Calculated properties

According to DFT-r2SCAN, YNb₂N₄ (C2/m) has a mean surface energy of the equilibrium shape of 1.05 J/m², a share of the equilibrium shape on its main form of face of 57 %, a flatness of the equilibrium shape of 1.09, an elongation of the equilibrium shape of 1.01, a sphericity of the equilibrium shape of 0.84 and a formation energy of a 5 nm particle of -1.233 eV per atom. At the r²SCAN+rVV10 level, RbNdTe₄ (P4/nbm) (face: (0 0 1)) shows a mean surface energy of the equilibrium shape of 0.46 J/m², a share of the equilibrium shape on its main form of face of 27 %, a flatness of the equilibrium shape of 1.33, an elongation of the equilibrium shape of 1, a sphericity of the equilibrium shape of 0.95 and a formation energy of a 5 nm particle of -1.015 eV per atom. According to DFT-r2SCAN, NpOSe (P4/nmm) (face: (2 1 2)) has a mean surface energy of the equilibrium shape of 0.59 J/m², a share of the equilibrium shape on its main form of face of 64 % and an elongation of the equilibrium shape of 1. According to DFT-r2SCAN, ordered Ba₀.₅Sr₀.₅O (P4mm) has a mean surface energy of the equilibrium shape of 0.36 J/m², a share of the equilibrium shape on its main form of face of 56 %, a flatness of the equilibrium shape of 1.55, an elongation of the equilibrium shape of 1, a sphericity of the equilibrium shape of 0.79 and a formation energy of a 5 nm particle of -2.767 eV per atom. According to r²SCAN+rVV10, B2 LiMg (face: (1 0 0)) has a mean surface energy of the equilibrium shape of 0.79 J/m², a share of the equilibrium shape on its main form of face of 45 %, a flatness of the equilibrium shape of 1, an elongation of the equilibrium shape of 1, a sphericity of the equilibrium shape of 0.97 and a formation energy of a 5 nm particle of 0.071 eV per atom. According to DFT-r2SCAN, SrThN2 (R-3m) has a mean surface energy of the equilibrium shape of 0.74 J/m², a share of the equilibrium shape on its main form of face of 100 %, a flatness of the equilibrium shape of 1, an elongation of the equilibrium shape of 1, a sphericity of the equilibrium shape of 0.81 and a formation energy of a 5 nm particle of -1.409 eV per atom.